Computed values

Eu₂O₂S (space group P-3m1, no. 164) was studied in r²SCAN, where its distance to the convex hull equals 0.0 meV per atom, its atomization energy per atom equals 5.44 eV atom⁻¹, its D(E_F) equals 0.55 per eV per atom, its Sommerfeld constant without mass enhancement equals 6.45 mJ/(mol K²) and its calculated density equals 6.95 g/cm3. In the lab, it shows a density of 7.04 g/cm³ (hexagonal).
MoCo₂Ni (space group P4/mmm, no. 123) was studied in PBEsol+DMFT, where its Sommerfeld parameter γ equals 5.856 mJ/(mol K²).
Within r²SCAN, Ti₃MoGa (space group Cmcm, no. 63) is found to have a distance to the convex hull of 41 meV per atom, an atomization energy per atom of 4.80 eV atom⁻¹, a D(E_F) of 0.91 per eV per atom, a Sommerfeld constant without mass enhancement of 10.70 mJ/(mol K²) and a calculated density of 6.46 g/cm3.
Fe9Se7S (space group F-43m) was studied in PBEsol+DMFT, where its Sommerfeld parameter γ equals 531.9 mJ/(mol K²).
Within PET-MAD, harmonic, on a structure that the potential relaxed and DFT didn't, La2PdS5 (space group Pc) is found to have an ω_upper/ω_lower of the lowest phonon gap (MLIP, 1 if none) of 1.02, a zero-point energy from a machine-learned potential of 35.7 meV per atom and a S_vib (298 K, MLIP) of 253.6 J/(mol K).
Within r²SCAN+rVV10, amorphous Si₀.₇₃B₀.₂₇O₀.₃₇N (remark: a learned potential made the glass) is found to have a vibrational entropy at room temperature of 1.198 k_B per atom and a vibrational zero-point energy of 118 meV per atom.
Cu₁₁P₃ (space group Amm2, no. 38) was studied in r²SCAN, where its distance to the convex hull equals 94 meV per atom, its atomization energy per atom equals 3.77 eV atom⁻¹, its D(E_F) equals 0.16 per eV per atom, its Sommerfeld constant without mass enhancement equals 5.2 mJ/(mol K²) and its calculated density equals 7.98 g/cm3.
NbSbTe₄ (space group Cmc2₁, no. 36) was studied in r²SCAN+rVV10, where its distance to the convex hull equals 110 meV per atom, its atomization energy per atom equals 3.49 eV atom⁻¹, its D(E_F) equals 0.22 per eV per atom, its Sommerfeld constant without mass enhancement equals 3.12 mJ/(mol K²), its calculated density equals 6.69 g/cm3 and its DFT+SOC formation energy equals -0.226 eV atom⁻¹.